DFT results

When La<sub>3</sub>MoAs<sub>5</sub> (lanthanum molybdenum arsenide) (P2<sub>1</sub>/m) is calculated with r2SCAN+rVV10 (remark: the magnetic order is undecided), the net spin moment is 0.00 μB per atom. We ran HSEsol on Cu4Hg8Ga3RhS16 (C2) and found that its net spin moment is 0.06 μB per atom. When intermetallic PuGa<sub>2</sub> (P6/mmm) (biaxially strained by +0.75% in the (11-20) plane) is calculated with mTASK, the net spin moment is 2.03 μB per atom. We ran r2SCAN+rVV10 on Sn<sub>3</sub>MoO<sub>6</sub> (tin molybdenum oxide) (P-1) and found that its net spin moment is 0.00 μB per atom. When K<sub>5</sub>Ba<sub>3</sub>O<sub>3</sub> (potassium barium oxide) (P4/nmm) is calculated with r2SCAN meta-GGA (remark: the magnetic order is undecided), the net spin moment is 0.03 μB per atom. We ran r2SCAN meta-GGA on intermetallic Ba<sub>2</sub>Hg<sub>3</sub>Tl<sub>3</sub> (P-6m2) and found that its net spin moment is 0.00 μB per atom. When Y<sub>3</sub>NiSb<sub>3</sub> (yttrium nickel antimonide) (P4/nmm) is calculated with r2SCAN meta-GGA, the net spin moment is 0.00 μB per atom. We ran r2SCAN+U on Cu<sub>2</sub>Fe<sub>5</sub>(PO<sub>4</sub>)<sub>6</sub> (P-1) and found that its net spin moment is 0.00 μB per atom. When NH<sub>4</sub>OsCl<sub>6</sub> (P-1) is calculated with r2SCAN+rVV10, the net spin moment is 0.00 μB per atom. We ran r2SCAN meta-GGA on intermetallic ScZr<sub>5</sub>Au<sub>6</sub> (Cm) and found that its net spin moment is 0.10 μB per atom. When Gd2CF2 (P-3m1) is calculated with r2SCAN meta-GGA, the net spin moment is 0.00 μB per atom. When intermetallic CoZn (P4/nmm) is calculated with r2SCAN meta-GGA, the net spin moment is 0.88 μB per atom. We ran DD-r2SCANH on Ni4SnSiO8 (F-43m) (at 4 GPa) and found that its net spin moment is 0.57 μB per atom. We ran r2SCAN meta-GGA on Cs4(O2)6Br (Im-3) and found that its net spin moment is 0.18 μB per atom. We ran r2SCAN meta-GGA on B2 ScMg (Pm-3m) and found that its net spin moment is 0.00 μB per atom. When intermetallic MnCuZn<sub>6</sub> (P4/mmm) is calculated with HSE06 hybrid DFT, the net spin moment is 0.49 μB per atom. As measured, NiPt (disordered, Fm-3m) has a saturation moment per atom of 0.25 μB (disordered, vibrating sample magnetometer). We ran r2SCAN meta-GGA on L10 NiPt (P4/mmm) and found that its net spin moment is 0.61 μB per atom. When MnCr2VO6 (P1) is calculated with r2SCAN+U, the net spin moment is 0.00 μB per atom. We ran r2SCAN meta-GGA on GeSi<sub>6</sub>C<sub>7</sub> (P6<sub>3</sub>) and found that its net spin moment is 0.00 μB per atom. When YRu3AlBi (P-6m2) is calculated with revTPSS, the net spin moment is 0.12 μB per atom. When intermetallic Sc<sub>11</sub>Zn<sub>4</sub>In<sub>9</sub> (Cmmm) is calculated with r2SCAN meta-GGA, the net spin moment is 0.00 μB per atom. We ran r2SCAN+rVV10 on intermetallic SrZrBi (P4/nmm) and found that its net spin moment is 0.00 μB per atom. When Ba2YbInSe5 (Cmc21) is calculated with r2SCAN+rVV10, the net spin moment is 0.00 μB per atom. When Rb<sub>2</sub>PuBr<sub>6</sub> (rubidium plutonium bromide) (P2<sub>1</sub>/c) is calculated with r2SCAN+U, the net spin moment is 0.00 μB per atom. We ran r2SCAN+U on NaMn<sub>3</sub>V<sub>4</sub>O<sub>12</sub> (sodium manganese vanadium oxide) (C2/m) and found that its net spin moment is 0.90 μB per atom. When intermetallic Fe<sub>3</sub>Cu (Fm-3m) is calculated with revTPSS, the net spin moment is 1.89 μB per atom. We ran r2SCAN+U on Sr<sub>2</sub>CuWO<sub>6</sub> (strontium copper tungstate) (I4/mmm) and found that its net spin moment is 0.00 μB per atom. When KBa<sub>2</sub>RuNb<sub>2</sub>O<sub>9</sub> (P6<sub>3</sub>/mmc) is calculated with r2SCAN meta-GGA, the net spin moment is 0.00 μB per atom. We ran r2SCAN+U on Tl3UI7 (P1) and found that its net spin moment is 0.18 μB per atom. We ran DFT (PBEsol) on intermetallic Hf<sub>2</sub>TiGa<sub>2</sub>(100) (P4/mbm) (3.5 Å thin film) and found that its net spin moment is 0.16 μB per atom. When P<sub>2</sub>O<sub>5</sub> (phosphorus(V) oxide) (Fdd2) is calculated with r2SCAN meta-GGA, the net spin moment is 0.00 μB per atom. We ran r2SCAN meta-GGA on MgZnNb<sub>2</sub>N<sub>4</sub> (magnesium zinc niobium nitride) (R3m) and found that its net spin moment is 0.00 μB per atom.